Computed values

compound & symmetry & method & result \\
\hline
CdMgPtSb & F$\bar{4}$3m & r2SCAN+SOC & volume 19.7 Å³ per atom \\
SnHCl$_3$ & P2$_1$/c & r2SCAN+rVV10 & field gradient Vzz (Sn) -13.2 ×10²¹ V/m²; field gradient's asymmetry (Sn) 0.23; field gradient Vzz (H) 2.23 ×10²¹ V/m²; field gradient's asymmetry (H) 0.01; quadrupole coupling size (H) 0.154 MHz; highest NQR line (H) 0.116 MHz \\